Calculated properties

RbTmSe2 in #166 by PBEsol => unit-cell volume (hexagonal axes) 353.2 Å³, number of atoms in the cell 12
Nb2IrPtSn2 in #160 by LDA => unit-cell volume (hexagonal axes, 18 atoms) 350.3 Å³, volume per atom 19.46 Å³
Rb2NaAu3Bi2 in #10 by r²SCAN+rVV10 => unit-cell volume 484.0 Å³, number of atoms in the cell 16
TiSiO4 in P2/c by PBEsol => unit-cell volume 106.8 Å³, number of atoms in the cell 12
W3Hf5Si6Ge2 in #25 by LAK => unit-cell volume 275.5 Å³, number of atoms in the cell 16
V3RhGaTe8 in R3m by PBEsol => unit-cell volume (hexagonal axes, Z = 3) 926.2 Å³
Ca4SiIBr3 in P-43m by PBE => unit-cell volume (9 atoms) 346.4 Å³, volume per atom 38.49 Å³
ScO in R-3m by PBEsol => unit-cell volume (hexagonal axes, Z = 6) 167.5 Å³, volume per atom 13.96 Å³